crystal; symmetry; theory; mean density of states in a window of roughly ±0.2 eV centred on EF [states/eV per atom]; second-order elastic constant C11 [GPa]; second-order elastic constant C12 [GPa]; second-order elastic constant C13 [GPa]; second-order elastic constant C33 [GPa]; second-order elastic constant C44 [GPa]
Ti3NbCo2; P4/mmm; HSE06 hybrid DFT; 0.698; 206.7; 207.2; 136.9; 239.5; 81.01